Computed values

According to r2SCAN, Au1 Cs3 Ge4 in #59 has a volume of the conventional unit cell of 587.9 Å³ and a number of atoms in the cell of 16.
According to r2SCAN+rVV10, NaB15 in Imma has a unit cell volume of 503.0 Å³ and a number of atoms in the cell of 64.
According to HSE06+D3(BJ), F1 Ga1 in #74 has a unit-cell volume (Z = 4) of 136.1 Å³.
According to PBE, Ga1 O4 P1 in #74 has a volume of the unit cell of 240.7 Å³ and a number of formula units Z of 4.
At the SevenNet-0 (machine-learned potential) level, Mg2CdZnSe4 in P4/mmm shows a unit cell volume of 171.8 Å³ and a number of atoms in the cell of 8.
According to r2SCAN, rosiaite-type MnSb2O6 has a unit cell volume of 109.4 Å³ and a number of atoms in the cell of 9.
According to PBEsol, BaZrS3 in R-3c has a unit cell volume (hexagonal axes, 30 atoms) of 730.0 Å³.
At the r2SCAN level, Al4 Si1 Ti5 in #83 shows a cell volume of 156.3 Å³ and a number of formula units Z of 1.
At the PBEsol level, Bi1 In2 Pt4 Sb1 Ti4 in #82 shows a volume of the conventional unit cell (Z = 2) of 475.1 Å³.
At the r2SCAN0 level, Y5Pb3 in P63/mcm shows a cell volume of 467.0 Å³, a number of atoms in the cell of 16 and a volume per atom of 29.19 Å³.
According to PBEsol, α-Ta5Si3 in #140 has a unit cell volume (Z = 4) of 498.9 Å³.
According to rev-vdW-DF2, Au1 Bi3 Ni1 in #11 has a unit cell volume of 247.7 Å³ and a number of formula units Z of 2.
According to r2SCAN, Al1 Ga3 In2 N6 in #156 has a unit cell volume of 150.8 Å³, a number of formula units Z of 1 and a volume per atom of 12.57 Å³.
At the MACE-MPA-0 (machine-learned potential) level, cubic Laves phase ZrCo2 shows a unit cell volume (24 atoms) of 333.3 Å³.
According to MACE-MPA-0 (machine-learned potential), Mn6 N1 in #162 has a cell volume of 73.27 Å³ and a number of atoms in the cell of 7.
At the r2SCAN level, Co1 Mo8 W7 in #221 shows a volume of the unit cell of 249.0 Å³ and a number of atoms in the cell of 16.